Within r2SCAN with spin–orbit coupling, holes in YCuPb (space group P63mc) (remark: The undoped crystal's own electrons and holes change the coefficient by 10 μV/K or more up to 10²⁰ per cm³ at 300 K, up to 10²⁰ at 600 K and up to 10²¹ at 900 K, and the second set's often at heavier doping and lower temperature too. Those values, of which some even have their sign reversed, hang on the overlap, and on giving electrons and holes the same relaxation time. r2SCAN can close a real gap. HSE06 gives these bands no gap) is found to have a thermoelectric power (TEP) at room temperature with doping of 1e+18 per cubic centimetre of -17 uV/K, a thermoelectric power (TEP) at room temperature with doping of 1e+19 per cubic centimetre of -17 uV/K, a thermoelectric power (TEP) at room temperature with doping of 1e+20 per cubic centimetre of -17 uV/K and a thermoelectric power (TEP) at room temperature with doping of 1e+21 per cubic centimetre of 8 uV/K.
A defect pair of a fluorine-on-sulfur substitution and a vacant sulfur site (FS–VS) in 2H-MoS₂ was studied in HSE, where its binding energy Eb for EF = Ev + Eg/2 (energy cost of separating the pair) equals 0.30 eV, its binding energy Eb for n-type limit, EF = Ec (energy cost of separating the pair) equals 0.07 eV and its binding energy Eb for neutral pair from neutral constituents (energy cost of separating the pair) equals 0.30 eV.